Computed values

| Crystal | Space group | System | Theory | Remark | E_vac − E_CBM [eV] |
|---|---|---|---|---|---|
| B-type AlP3O9(100) slab | P2_1/c | top layer 2 O, then Al, from the bulk band edges | r²SCAN | - | 1.52 |
| monoclinic Y2Au5F21(10-2) slab | P2/c | top layer F, then F and F, from the bulk band edges | HSE | - | 6.41 |
| monoclinic Pb2Sn4S3Se3(110) slab | P2/m | 10.8-Å-thick slab | HSEsol | - | 4.22 |
| Pb2Ti3O8 | C2/m | (110) surface, 10.6 Å film | HISS | - | 2.28 |
| orthorhombic La2SnSe5(100) slab | Pbam | 4.0-Å-thick slab | HISS+SOC | doubtful: this k-mesh is coarse for a metal | 4.97 |
| C12H9I2N3Pb | Cc | (20-1) surface, ending in H over H and C2I, from the bulk band edges | HSE | - | 3.30 |
| cubic Cs2GeBr6(110) slab | Fm-3m | 15.1-Å-thick slab | vdW-DF3-opt1 | - | 5.40 |
| alpha-OsP4(010) slab | - | 14.0-Å-thick slab | GGA-PBEsol | - | 4.95 |
| monoclinic K2CdSbH(100) slab | P2_1/m | 7.1-Å-thick slab | HSE | - | 0.97 |
| orthorhombic Ca3CrN3(001) slab | Cmcm | 7.5-Å-thick slab | r²SCAN | - | 2.68 |
| BaSrLaBiO6 | P-1 | (010) surface, ending in O over O and Sr, from the bulk band edges | HSE | - | 3.11 |
| monoclinic Cs3NpO4(OH)2·3H2O(111) slab | C2/c | top layer H (out of OH), then O (out of OH), H (out of OH), CsH, H, O (out of OH) and OH, from the bulk band edges | r²SCAN | - | 2.99 |